{"formula": "Cr5B6", "sg": "Cmmm, No. 65", "xc": "r2SCAN", "formation enthalpy [eV per atom]": -0.39}
{"formula": "PuClF", "sg": "P-6m2, No. 187", "xc": "r2SCAN shifted to the HSE06 gap", "calculated absorption edge offset above Eg [eV]": 0.12, "threshold energy for direct absorption of 10 per micrometer [eV]": 1.22, "ideal solar conversion efficiency of a 0.5 micron thick PV cell without phonon-assisted absorption [%]": 29.5}
{"formula": "VBi3", "sg": "Pnma", "case": "(101) surface", "xc": "r2SCAN+rVV10", "surface energy [J/m²]": 0.37}
{"formula": "GaPtZrLi", "sg": "F-43m, No. 216", "case": "neutral Ga antisite on the Zr site (Ga(Zr)), 32-atom supercell, elemental reference states", "xc": "HSE06", "remark": "doubtful: it includes the strain energy of another functional's geometry", "formation enthalpy [eV]": 2.22}